monoclinic AgAl$_{2}$Te$_{3}$Br [Cm] by DFT-HSE06 → calculated smallest direct band-gap energy E$_{g}$,dir 2.14 eV, calculated band gap in the presence of spin-orbit coupling 2.04 eV, calculated minimum direct band gap with spin-orbit coupling 2.04 eV
orthorhombic Ta$_{3}$V$_{2}$B$_{6}$ [Cmmm] by DFT-r2SCAN → ħω_p 4.52 eV, Fermi-surface rms average of v$_{F}$ 5.24 ×10⁵ m/s, interconnect figure of merit ρλ 13.3 ×10⁻¹⁶ Ω m², min. plasma freq. 4.23 eV, maximum plasma frequency 4.68 eV, ρ × λ (best axis) 12.4 ×10⁻¹⁶ Ω m²
cubic Sc$_{12}$Ni$_{6}$Te [Im$\bar{3}$] by DFT-r2SCAN → optical absorption per unit volume of a small spherical particle in water between 400 and 700 nm 16 μm²/μm³, optical absorption per unit volume of a small spherical particle in water between 700 and 1350 nm 5.7 μm²/μm³
hexagonal SrTiO$_{3}$ [P6$_{3}$/mmc] by DFT-r2SCAN → electron DOS effective mass 0.75 m₀, effective density of states at the conduction band edge at 300 K 1.6e+19 per cm³, energy distance from the lowest conduction band to the next 0.17 eV, effective mass (holes) 1.7 m₀, hole DOS mass m$_{dh}$ 1.8 m₀, valence band effective density of states N$_{v}$ at 300 K 5.8e+19 per cm³
hexagonal BaNiAs [P$\bar{6}$m2] by DFT-r2SCAN → E$_{f}$ -0.82 eV per atom
monoclinic Pd$_{8}$SiAs$_{2}$ [C2/m] by DFT-r2SCAN → K$_{0}$ 164 GPa
monoclinic Y$_{2}$C$_{2}$S [C2/c] by DFT-r2SCAN → mean atomic volume 17.2 Å3/atom
cubic K$_{3}$BiO$_{3}$ [I$\bar{4}$3m] by DFT-r2SCAN → dω_max/dP 7.6 cm-1/GPa, Gruneisen parameter of the highest phonon mode 0.38, lowest mode Grüneisen parameter γ$_{i}$, excluding modes below 50 cm-1 0.0, bulk modulus 29 GPa